| compound | space group | method | result |
|---|---|---|---|
| F<sub>2</sub>S<sub>2</sub>SiSn | Pmn2<sub>1</sub> | DFT (LDA) | unit-cell volume 230.1 Å³; number of formula units Z 2 |
| B<sub>6</sub>O<sub>13</sub>Zn<sub>4</sub> | I-43m | r2SCAN+rVV10 | unit-cell volume 413.1 Å³; number of formula units Z 2 |
| BaCaZn2Ge2 | Imm2 | r2SCAN+rVV10 | unit-cell volume (24 atoms) 588.4 Å³ |
| EuY2S4 | Pnma | DFT (r2SCAN) | unit-cell volume 679.6 Å³; number of formula units Z 4 |
| tetragonal LaVO4 | I41/amd | DFT-PBEsol | unit-cell volume (24 atoms) 358.3 Å³ |
| Cs3Sc3NpSe8 | R-3m | r2SCAN+rVV10 | unit-cell volume (hexagonal axes) 1392 Å³; number of atoms in the cell 45; volume per atom 30.93 Å³ |
| CsLiS | Cmce | r2SCAN+rVV10 | unit-cell volume 672.7 Å³; number of formula units Z 8 |
| CaNb2IrPt | Fmm2 | BEEF-vdW | unit-cell volume 429.1 Å³; number of formula units Z 4 |
| InB2Al2P5 | C2221 | DFT-PBEsol | unit-cell volume 694.5 Å³; number of formula units Z 4; volume per atom 17.36 Å³ |
| S<sub>2</sub>Se<sub>4</sub>Ti<sub>2</sub>W | P3m1 | r2SCAN+D3(BJ) | unit-cell volume (Z = 1) 190.0 Å³ |
| CaAg2Te2 | Pnma | r2SCAN+rVV10 | unit-cell volume 540.2 Å³; number of formula units Z 4 |
| InNb<sub>3</sub>O<sub>6</sub> | P2<sub>1</sub>/c | DFT (r2SCAN) | unit-cell volume 1090 Å³; number of atoms in the cell 80 |
| NiPt<sub>3</sub>Si<sub>4</sub> | Pm | DFT-PBEsol | unit-cell volume (8 atoms) 113.2 Å³ |
| BaMg2S3 | P-3m1 | DFT-PBEsol | unit-cell volume (Z = 1) 129.2 Å³ |
| HfMg<sub>6</sub>O<sub>8</sub> | Fm-3m | r2SCAN+D3(BJ) | unit-cell volume 619.2 Å³; number of atoms in the cell 60 |
| Co<sub>7</sub>Ge<sub>6</sub>Ti<sub>4</sub> | Im-3m | DFT-PBEsol | unit-cell volume (34 atoms) 431.7 Å³ |
| AsPSe<sub>3</sub> | C2/m | optB88-vdW | unit-cell volume (20 atoms) 482.8 Å³; volume per atom 24.14 Å³ |
| AsBaPZn | Imm2 | r2SCAN+rVV10 | unit-cell volume 379.2 Å³; number of atoms in the cell 16 |
| TiGeO4 | Cmmm | rigid-ion Morse (force field) | unit-cell volume (Z = 2) 119.1 Å³ |
| Hg<sub>2</sub>IP | R3m | DFT-PBEsol | unit-cell volume (hexagonal axes, 12 atoms) 375.0 Å³; volume per atom 31.25 Å³ |
| Co<sub>3</sub>Ir | Pm-3m | SevenNet-l3i5 (machine-learned potential) | unit-cell volume (Z = 1) 45.95 Å³ |
| O<sub>2</sub>Sn | P6<sub>2</sub>22 | DFT (LDA) | unit-cell volume (Z = 3) 195.7 Å³ |
| Hf<sub>3</sub>S<sub>4</sub>SeTe | P1 | PET-OMat-S+D3(BJ) (machine-learned potential) | unit-cell volume 213.3 Å³; number of formula units Z 1 |
| CSi<sub>7</sub> | Cm | DFT-PBEsol | unit-cell volume 276.4 Å³; number of formula units Z 2; volume per atom 17.27 Å³ |